DFT results

Q: What does RPBE give for the (011) surface of MnP-type NiSi (space group Pnma) (remark: on (011), next to Ni and Si)?
A: The final-state energy E_FS for H2 dissociation (adjacent fragments, RPBE) is -0.23 eV.